r²SCAN run on kyanite-type Al₂GeO₅ finished: elastic tensor component C11 = 357 GPa, elastic tensor component C12 = 63.0 GPa, elastic tensor component C13 = 113 GPa, elastic tensor component C22 = 343 GPa, elastic tensor component C23 = 105 GPa, elastic tensor component C33 = 329 GPa
r²SCAN run on Ag₃F₈Zn₂ (C2/m, No. 12) finished: elastic tensor component C44 = 16.3 GPa, elastic tensor component C55 = 10.4 GPa, elastic tensor component C66 = 15.5 GPa, elastic tensor component C15 = 24.2 GPa, elastic tensor component C25 = 13.8 GPa, elastic tensor component C35 = 10.1 GPa